Within r2SCAN, orthorhombic MnPt₂Al₈ (Immm) is found to have a magnitude of the Mn spin magnetic moment with spin-orbit coupling of 2.82 μ_B.
Within HSE06, Pd3Zn (R-3m) is found to have a calculated VBM–CBM gap of 0.0 eV.
rhombohedral CaS₂O₆ (R3) was studied in r2SCAN+rVV10, where its layer thickness z_max − z_min from atomic coordinates equals 2.84 Å, its monolayer strain on release from the crystal equals 0.9 %, its interlayer distance in the bulk crystal equals 5.55 Å and its shortest distance between atoms in adjacent layers equals 3.16 Å.
Within r2SCAN, a dilute solid solution of antimony in orthorhombic Zr₂TiN (Immm) is found to have a dissolution energy of antimony of 1.20 eV, a dissolution energy of antimony at saturation of 3.50 eV and a relaxation volume of the Sb solute of 0.8 Å3.
Within r2SCAN+U shifted to the HSE06 gap, tetragonal Rb₂FeCrF₆ (I4/mmm) is found to have an energy at which direct absorption first reaches 1 per micrometre of 5.16 eV, a calculated absorption edge offset above Eg of 1.04 eV, an energy at which direct absorption first reaches 10 per micrometre of 5.36 eV, a direct contribution to the absorption coefficient at 589 nm of 0.00 per μm and a theoretical maximum power conversion efficiency of a 0.5 μm thick solar cell from direct absorption of 0.0 %.
Co5Ga (C2/m) was studied in r2SCAN, where its shear modulus of elasticity equals 76.6 GPa, its modulus of elasticity in tension equals 202 GPa, its transverse contraction ratio equals 0.32, its ρ_calc equals 8.93 g/cm3, its bulk modulus (K) equals 189 GPa and its universal elastic anisotropy index equals 3.3.
orthorhombic La₈Co₂In₃ (Pmn2₁) was studied in r2SCAN, where its 5d-projected local density of states at the Fermi level per eV per lanthanum atom equals 0.69, its 4f-projected local density of states at the Fermi level per eV per lanthanum atom equals 0.076, its 3d-projected local density of states at the Fermi level per eV per cobalt atom equals 0.42, its 5s-projected local density of states at the Fermi level per eV per indium atom equals 0.016 and its 5p-projected local density of states at the Fermi level per eV per indium atom equals 0.33.
Within r2SCAN with HSE06 band edges, the interface between crystalline TiWC₂ and a-ZrO₂, with 2 interfacial O atoms per nm² (remark: a learned potential made the glass; doubtful) is found to have a p-SBH of 3.20 eV.
YCo2Ga (R-3m) was studied in r2SCAN, where its 4d orbital population per Y atom (occupied states) equals 1.9, its Y 4d-band center vs. EF (occupied states) equals -2.35 eV, its 3d orbital population per Co atom (occupied states) equals 7.8, its Co 3d-band center vs. EF (occupied states) equals -2.68 eV, its 4s orbital population per Ga atom (occupied states) equals 1.2 and its Ga 4s-band center vs. EF (occupied states) equals -7.44 eV.
Within r2SCAN, tetragonal BaSrHfO₄ (I4mm) is found to have an energy above the ground-state hull of 43 meV per atom, a cohesive energy (E_coh) of 6.50 eV atom⁻¹, a ρ_calc of 6.94 g/cm3 and an E_form (SOC) of -3.416 eV atom⁻¹.
monoclinic SnOS (C2/c) was studied in r2SCAN+rVV10, where its magnetic moment equals 0.0 μB/atom.
Holes in K3(CO3)F (R-3c) was studied in HSE06 with spin–orbit coupling (remark: The holes are so heavy that they may hop rather than move in bands, which the calculation assumes), where its thermopower at 600 K for a doping level of 1e+18 cm⁻³ equals 772 uV/K, its thermopower at 600 K for a doping level of 1e+19 cm⁻³ equals 574 uV/K, its thermopower at 600 K for a doping level of 1e+20 cm⁻³ equals 375 uV/K and its thermopower at 600 K for a doping level of 1e+21 cm⁻³ equals 175 uV/K.
Within r2SCAN, orthorhombic ordered MoAs₀.₅P₀.₅ (Imm2) is found to have an unscreened intraband plasma energy of 4.18 eV, a lowest unscreened intraband plasma energy over electric-field directions of 3.85 eV, a lowest plasmon excitation energy of 22.15 eV, a solar absorptance at zero transmittance of 49 %, a visible light transmittance of a 10 nm film of 21 % and a hyperbolic window width of 0.00 eV.
MnCo3Ge2 (P-3m1) was studied in r2SCAN, where its enthalpy of formation equals -0.2 eV atom⁻¹.
Electron transport in tetragonal SrLaMgNbO₆ (I4̄) was studied in r2SCAN with spin–orbit coupling, where its thermopower at 300 K for a doping level of 1e+18 cm⁻³ equals -682 uV/K, its thermopower at 300 K for a doping level of 1e+19 cm⁻³ equals -484 uV/K, its thermopower at 300 K for a doping level of 1e+20 cm⁻³ equals -289 uV/K and its thermopower at 300 K for a doping level of 1e+21 cm⁻³ equals -122 uV/K.
trigonal Ag₂FeInO₄ (P3̄m1) (at a temperature of 600 K) was studied in r2SCAN+U, where its a-axis lattice thermal conductivity of a single 100 nm grain equals 4.7 W/m·K, its phonon thermal conductivity in the b direction inside one 100 nm grain equals 4.7 W/m·K and its κL ∥ c (within one 100 nm grain) equals 5.4 W/m·K.
Within rev-vdW-DF2, trigonal Mg₂In₂Se₃Te₂ (P3̄m1) is found to have a mean atomic volume of 29 Å3/atom.
rhombohedral InCr₂VO₆ (R3) was studied in r2SCAN+U, where its incompressibility equals 214 GPa.
Within r2SCAN, the C(Si)-O(C) complex in 3C-SiC is found to have a pairing energy ((C(Si)–O(C)) (q = +2) from C(Si) (q = 0) + O(C) (q = +2), positive if bound) of 1.56 eV and a pairing energy ((C(Si)–O(C)) (q = +1) from C(Si) (q = 0) + O(C) (q = +1), positive if bound) of 2.11 eV.
F(O) in triclinic Ba₁₀Bi₇Sb₃O₃₀ (P1̄) (Wyckoff 2i, at 0.37 0.57 0.12 in direct coordinates) was studied in r2SCAN with HSE06 band edges (remark: further charges may be stable), where its transition level ε(−/+) measured from the VBM equals 0.92 eV and its transition level ε(−/+) measured down from the CBM equals 0.53 eV.
Within HSE06 with spin–orbit coupling, electrons in Ca(HF2)2 (Fddd) is found to have a largest ratio of power factor to scattering time at 300 K of 3.2 ×10¹⁰ W/(m K² s), a largest ratio of power factor to scattering time at 600 K of 8.9 ×10¹⁰ W/(m K² s) and a largest ratio of power factor to scattering time at 900 K of 16 ×10¹⁰ W/(m K² s).
hexagonal Hf₂B₂N (P6₃/mmc) was studied in r2SCAN, where its enthalpy of formation equals -1.4 eV atom⁻¹.
Within r2SCAN, MgB2O4 (Pbcn) is found to have an energy above the ground-state hull of 69 meV per atom, a cohesive energy (E_coh) of 6.33 eV atom⁻¹ and a ρ_calc of 2.69 g/cm3.
Within GW (G0W0 from r2SCAN), triclinic Ca₃Al₃N₅ (P1̄) is found to have a calculated VBM–CBM gap of 4.3 eV.